Calculated properties

When ThMgZn in P-62m is calculated with DFT-r2SCAN, the energy above hull is 0.0 meV/atom, the cohesive energy is 3.23 eV/atom, the states at Fermi level is 0.49 per eV per atom, the unenhanced Sommerfeld coefficient is 3.45 mJ/(mol K²), the density is 7.50 g/cm³ and the formation energy with spin-orbit coupling is -0.198 eV/atom.